Calculated properties

According to LDA (VWN), the (001) surface plane of TaSi (space group P2₁3, cubic) (5.0 Å slab) (remark: doubtful: it includes the strain energy of another functional's geometry) has an E_surf of 2.41 J/m^2.